First-principles data

With r2SCAN+U, we obtain for orthorhombic LuCrF6 (space group Imma, orthorhombic) a crystallographic density Dx of 3.54 g/cm3 and an E_hull (compound itself excluded from the hull) of 61 meV per atom.

Calculations on trigonal Be2CdAs2 (space group P-3m1, trigonal) with HSE06 yield a crystallographic density Dx of 5.55 g/cm3.